Calculated properties

compound  space group  theory  extinction coefficient k of the film at 365 nm  film RI at 365 nm
tetragonal Re8CuAl5  P4/mmm, No. 123  r²SCAN, with independent particles  3.39  4.29
cubic Sc2RuAl  Fm-3m, No. 225  r²SCAN, with independent particles  2.84  3.25
hexagonal VSe2  P-6m2, No. 187  r²SCAN+rVV10 with the gap of HSE06, with independent particles  1.49  3.73
orthorhombic CaAg3Ga2  Cmmm, No. 65  r²SCAN, with independent particles  2.56  1.42